Calculated properties

formula	space group	system	functional	remark	result
TiS2	R-3m	gap: HSE06	r²SCAN+D4 with the gap of HSE06, with independent particles	-	layer thickness d (OD = 3, λ = 193 nm) 58 nm; n (film, λ = 193 nm) 1.33; thin-film extinction coefficient (k) at λ = 193 nm 1.89
Y4CO2N	I4/mmm	-	r²SCAN	-	11 component of the elastic stiffness tensor in Voigt notation 318 GPa; 12 component of the elastic stiffness tensor in Voigt notation 73.0 GPa; 13 component of the elastic stiffness tensor in Voigt notation 69.9 GPa; 33 component of the elastic stiffness tensor in Voigt notation 350 GPa; 44 component of the elastic stiffness tensor in Voigt notation 109 GPa; 66 component of the elastic stiffness tensor in Voigt notation 108 GPa
Ca$_{5}$SnCl$_{12}$	C2/m, #12	-	r²SCAN+rVV10	-	energy above the convex hull 39 meV/atom; crystal binding energy relative to isolated atoms 4.19 eV atom⁻¹; crystallographic density D$_{x}$ 2.48 g/cm³; formation energy with SOC -2.502 eV atom⁻¹
K$_{2}$Mg$_{2}$SeS$_{2}$	C2/m, #12	-	r²SCAN+rVV10	-	EFG V$_{zz}$ (K) 2.98 ×10²¹ V/m²; EFG asymmetry parameter η at the K site 0.29; K quadrupolar coupling constant C$_{Q}$ (absolute value) 4.34 MHz; highest nuclear quadrupole resonance frequency of potassium 2.20 MHz; EFG V$_{zz}$ (Mg) 0.72 ×10²¹ V/m²; EFG asymmetry parameter η at the Mg site 0.66
CaVO$_{2}$(PO$_{4}$)	P2$_{1}$/c, #14	-	r²SCAN	-	bulk-to-shear modulus ratio 2.30; speed of sound (longitudinal) 6.51 km s⁻¹; shear-wave speed c$_{s}$ 3.42 km s⁻¹; mean sound velocity v$_{m}$ 3.82 km s⁻¹; Debye temperature (Θ$_{D}$) 500 K; amorphous limit of the lattice thermal conductivity 1.4 W/m·K
Y3CuGe3	C2/m	-	r²SCAN	-	formation energy -0.85 eV atom⁻¹
Sr$_{2}$CuCoN$_{2}$	Pmmm, #47	-	r²SCAN	-	crystallographic density D$_{x}$ 5.27 g/cm³
Sr$_{3}$ScCrO$_{6}$	R-3c, #167	-	r²SCAN+U	-	rms atomic displacement of strontium per Cartesian direction at 298 K 0.072 Å; rms atomic displacement of scandium per Cartesian direction at 298 K 0.062 Å; rms atomic displacement of chromium per Cartesian direction at 298 K 0.058 Å; rms atomic displacement of oxygen per Cartesian direction at 298 K 0.078 Å
Na3AgO2	Ibam	Ag vacancy	r²SCAN with HSE06 band edges	further charges may be stable	unpaired-spin count for q = 0 1; unpaired-spin count for q = -1 0.00
LuCuSi	P63/mmc	-	r²SCAN	-	ħω_p (intraband, unscreened) 3.30 eV; minimum unscreened plasma energy over polarizations 2.57 eV; ħω of the lowest plasmon 16.18 eV; negative of the ratio of the real to the imaginary part of the permittivity at 633 nm 0.47; solar absorptance of an opaque sample 43 %; daylight transmission at 10 nm thickness 35 %
Fr$_{2}$AsOF$_{5}$	I4mm, #107	(100) surface plane, 9.5 Å film	TASK	-	surface ionization potential (IP) 5.86 eV
ordered GaSe$_{0.5}$S$_{0.5}$	P2/m, #10	+1% uniaxial strain along [010], other dimensions held	HSE	-	calculated direct band gap 2.468 eV
NaSrBiO$_{3}$	P2$_{1}$/c, #14	-	HSE	-	calculated minimum direct band gap 3.66 eV
cubic HfW$_{2}$ (110) contact to B3 AlSb (110)	-	-	r²SCAN+rVV10 with HSE06 band edges	this method failed a lab check: a barrier's change between two metals on one substrate	Schottky barrier Φ$_{n}$ 0.689 eV; Schottky barrier Φ$_{p}$ 0.865 eV
LiCaSb	P4/nmm	-	PBEsol+SOC	-	calculated direct band gap 0.622 eV
SrLaSbTe	R3m	-	r²SCAN+rVV10 and r²SCAN	-	peak electromechanical coupling k² of the shear thickness mode 0.2 %; largest effective e$_{31}$ of a substrate-clamped film 0.11 C/m²; energy harvesting figure of merit in the optimum orientation 0.08 GPa
BaFeC	P4/nmm, #129	-	r²SCAN+rVV10	-	EFG V$_{zz}$ (C) 1.37 ×10²¹ V/m²; EFG asymmetry parameter η at the C site 0.00
RbKTe	Pnma, #62	-	HSE	-	calculated minimum direct band gap 2.78 eV; calculated electronic band gap E$_{g}$ with SOC included 2.58 eV; calculated spin-orbit-corrected direct band-gap energy 2.58 eV
sodium lithium carbonate	P1, #1	(011) surface plane, terminated by Na over Na and O, from the bulk band edges	r²SCAN	-	surface ionization potential (IP) 4.93 eV
Pt$_{4}$AlGa$_{3}$Ge$_{4}$	P-43m, #215	-	mBEEF	-	average volume per atom 17.3 Å³ per atom
BaCu$_{2}$Zn	R-3m, #166	-	r²SCAN	-	Im ε$_{inter}$ at ħω = 0.5 eV 50; Im ε$_{inter}$ at ħω = 0.75 eV 38; Im ε$_{inter}$ at ħω = 1 eV 23; Im ε$_{inter}$ at ħω = 1.25 eV 17; Im ε$_{inter}$ at ħω = 1.5 eV 12; Im ε$_{inter}$ at ħω = 2 eV 10
CuGaAl4Se8	P-42m	-	r²SCAN	-	electronic part of the relative permittivity (ε$_{el}$) 6.22; ε$_{ion}$ 2.63; RI 2.49; optical anisotropy Δn 0.074; reflectance in the transparent region below the gap 0.183; electronic part of the polarisability (α$_{el}$) 50.6 Å³ per formula unit
ordered Zr$_{0.5}$Ti$_{0.5}$Ga$_{3}$	P4/mmm, #123	-	r²SCAN	-	average Bader charge of Zr 1.29 e; average Bader charge of Ti 1.19 e; average Bader charge of Ga -0.41 e
Ca$_{2}$Ge$_{3}$O$_{8}$	C2/m, #12	Co$_\text{Ge}$, site 2a at 0 0 0	r²SCAN with HSE06 band edges	-	(0/+) defect level above the top of the valence band 0.77 eV; donor ionization energy (0/+) 4.29 eV; acceptor ionization energy (−/0) 2.57 eV; (−/0) defect level below the bottom of the conduction band 2.48 eV; (2−/−) defect level above the top of the valence band 4.91 eV; (2−/−) defect level below the bottom of the conduction band 0.15 eV
Sr$_{2}$CaMoO$_{6}$	Pmmn, #59	conduction electrons	r²SCAN+SOC	-	peak τ-scaled power factor σS²/τ at 300 K 16 ×10¹⁰ W/(m K² s); peak τ-scaled power factor σS²/τ at 600 K 39 ×10¹⁰ W/(m K² s); peak τ-scaled power factor σS²/τ at 900 K 51 ×10¹⁰ W/(m K² s)
GeIr$_{2}$O$_{7}$	P2$_{1}$/c, #14	-	r²SCAN+rVV10	-	crystallographic density D$_{x}$ 9.36 g/cm³; formation energy with respect to competing phases 50 meV/atom; crystal binding energy relative to isolated atoms 5.04 eV atom⁻¹; density of states at the Fermi level 0.25 per eV per atom
amorphous Si$_{0.67}$B$_{0.19}$Al$_{0.08}$Ca$_{0.06}$O$_{0.637}$N$_{0.779}$	-	-	r²SCAN+rVV10	a learned potential made the glass	dens. 2.710 g/cm³; Young modulus 151 GPa; average cation CN 3.96; mean bond length 1.750 Å; E$_{form}$ -1.85 eV atom⁻¹
arsenopyrite-type FeSbS	-	V$_\text{Sb}$	r²SCAN with HSE06 band edges	further charges may be stable	unpaired-spin count for q = +2 1
ScAlV$_{2}$O$_{6}$	R3, #146	-	HSE	-	magnetization M 0.00 μB per atom
Ag$_{2}$CuPS$_{4}$	I-4, #82	Si$_\text{P}$, 1 in 4	HSE	-	calculated largest spacing between adjacent energy levels near the Fermi level 2.404 eV; calculated energy of the lowest unoccupied state relative to the highest occupied state 0.000 eV
Ca3Ga3NbSi2O14	P321	-	r²SCAN	-	centre wavenumber of the strongest Raman band 622 cm⁻¹; strongest Raman peak area as % of total spectral area 23; absolute Raman efficiency of the dominant peak 51 ×10⁻⁹ per cm per sr; total Raman scattering efficiency 220 ×10⁻⁹ per cm per sr; average electronic permittivity ε$_{el}$ 3.36
Ga$_{2}$InAsSb$_{2}$	Imm2, #44	+3% uniaxial strain along [001]	HSE	-	calculated direct band gap 0.154 eV